Simulation summary

tetragonal BaRhAl6 (space group No. 123) by SOGGA => N(E) within ~0.2 eV of E_F 0.367 states/eV per atom
monoclinic NbZnI4 (space group No. 12) by r2SCAN+D3(BJ) => N(E) within ~0.2 eV of E_F 0.739 states/eV per atom
WCu5 (space group Amm2) by DFT (r2SCAN) => N(E) within ~0.2 eV of E_F 0.482 states/eV per atom
tetragonal InZn (space group No. 141), at the lattice parameters of InSn by hybrid DFT (HSE06) => N(E) within ~0.2 eV of E_F 0.468 states/eV per atom, avg. Fermi velocity v_F 12.94 10⁵ m/s
rhombohedral vanadium diboride (space group No. 166) by DFT-PBEsol => N(E) within ~0.2 eV of E_F 0.495 states/eV per atom, avg. Fermi velocity v_F 4.261 10⁵ m/s, arithmetic mean of the Voigt and Reuss shear moduli 170.9 GPa, E_VRH 418.3 GPa, elastic constant C11 393.6 GPa, elastic constant C12 191.8 GPa [experiment: VB2 (P6/mmm): Young's modulus 510 GPa]
B19 MoIr, under uniaxial strain of -3% in the [001] direction, other dimensions fixed by MVS => N(E) within ~0.2 eV of E_F 0.616 states/eV per atom, avg. Fermi velocity v_F 6.372 10⁵ m/s
tetragonal Zr2Ge (space group No. 139), (100) surface plane, 3.9 Å thick film by DFT (r2SCAN) => N(E) within ~0.2 eV of E_F 1.271 states/eV per atom
Nb3Si2 (space group P4/mbm), -0.8% biaxial strain in the (100) plane by LAK => N(E) within ~0.2 eV of E_F 0.608 states/eV per atom
A15 Nb3Au by DFT (r2SCAN) => N(E) within ~0.2 eV of E_F 1.432 states/eV per atom
tetragonal ScZr2Al (space group No. 119) by DFT-PBEsol => N(E) within ~0.2 eV of E_F 0.743 states/eV per atom, avg. Fermi velocity v_F 2.567 10⁵ m/s, arithmetic mean of the Voigt and Reuss shear moduli 50.75 GPa, E_VRH 128.4 GPa, elastic constant C11 138.4 GPa, elastic constant C12 81.47 GPa
BaGa2Ge2 (space group Cmcm), (100) surface, 8.8 Å film by HSEsol => N(E) within ~0.2 eV of E_F 0.240 states/eV per atom
rhombohedral La2Rh3Au (space group No. 166) by DFT-PBEsol => N(E) within ~0.2 eV of E_F 0.652 states/eV per atom, arithmetic mean of the Voigt and Reuss shear moduli 48.20 GPa, E_VRH 130.2 GPa, elastic constant C11 217.6 GPa, elastic constant C12 105.2 GPa, elastic constant C13 107.9 GPa